When YP5 (P21/m) is calculated with HSE06 hybrid DFT, the calculated minimum direct band gap is 1.34 eV.
When CoTi3 (P4/mmm, no. 123) is calculated with vdW-DF-C09 (remark: doubtful: the smearing may have much effect on the result), the magnetization M is 0.00 μB per atom.
We ran DFT (PBE) on LaCoSb2 (P4/nmm, no. 129) and found that its density is 7.45 g/cm³, its decomposition energy ΔEd (compound minus competing phases) is 43 meV atom⁻¹, its cohesive energy is 4.32 eV atom⁻¹ and its N(EF) is 0.61 per eV per atom.
We ran DFT (PBEsol) on BePdF4 (I-4) (temperature: 300) and found that its PBEsol-BTE ratio of four-phonon to total scattering for heat-transporting modes at room temperature is 12 % and its MFP above which phonons contribute half of κL at room temperature from the Boltzmann transport equation with PBEsol is 23.8 nm.